Computed values

Formula, Space group, System, Method, Remark, Result
monoclinic SrIn₂Cl₈, P2/c, -, r²SCAN+rVV10, -, formation energy -1.79 eV atom⁻¹
orthorhombic CrFeB₃, Cmcm, -, r²SCAN, -, atomic volume 7.8 Å³/atom
cubic ZnGa₆SiAs₈, F4̄3m, (3 1 1) slab, r²SCAN, -, E_surf 0.91 J/m2
orthorhombic Ag₂MgGeS₄, Pmn2₁, -, r²SCAN with spin–orbit coupling, -, "undoped a-axis Seebeck coefficient at 900 K -366 μV/K; undoped thermopower at 900 K with ∇T along b -776 μV/K; Sc (undoped, 900 K) -764 μV/K"
a-Sn₀.₇₁Mg₀.₂₂Ga₀.₀₇O₁.₇₄₅, -, -, r²SCAN+rVV10, a learned potential made the glass; this method failed its lab check; its conductivities tend to be low, Allen–Feldman thermal conductivity κAF at T = 100 K 0.438 W/(m·K); Allen–Feldman thermal conductivity κAF at T = 150 K 0.600 W/(m·K); Allen–Feldman thermal conductivity κAF at T = 200 K 0.716 W/(m·K); Allen–Feldman thermal conductivity κAF at T = 250 K 0.797 W/(m·K); Allen–Feldman thermal conductivity κAF at T = 400 K 0.925 W/(m·K); Allen–Feldman thermal conductivity κAF at T = 500 K 0.963 W/(m·K)
Sc2Ru3Al, Cmmm, -, PBEsol+DMFT, -, largest persistent d-electron local moment in the paramagnet 0.125 μ_B; largest instantaneous d-electron local moment 1.433 μ_B; quasiparticle mass enhancement 1.157
TiO₂, -, "Liᵢ migration, anatase, +1 charge state", RPA+ on r²SCAN's orbitals, this method missed its lab check, migration energy Em for 3D transport 0.57 eV
tetragonal HfSiS, P4/nmm, -, r²SCAN, -, closest Si–Si contact distance 2.49 angstrom; nearest-neighbour bond length d(Hf–S) 2.65 angstrom
tetragonal HfTiAl₂, P4/mmm, -, HSE, -, N(E) within ~0.2 eV of EF 0.558 states/eV per atom; mean carrier speed at the Fermi energy 5.329 10⁵ m/s; Voigt–Reuss–Hill shear modulus 78.34 GPa; aggregate Young's modulus Y (VRH) 192.0 GPa; single-crystal elastic constant C11 193.3 GPa; single-crystal elastic constant C12 85.46 GPa
rhombohedral AlInS₂, R3̄m, -, optB88-vdW, -, lowest optical-branch frequency at the BZ center (negative for an imaginary mode) 41.68 1/cm
cubic YPdPt₄, F4̄3m, -, r²SCAN, -, plasma frequency 4.06 eV; rms band velocity at the Fermi level 4.49 ×10⁵ m/s; ρ0λ product 14.9 ×10⁻¹⁶ Ω m²
orthorhombic CaAl₄S₇, Pmn2₁, -, r²SCAN, -, net spin moment 0.00 μB per atom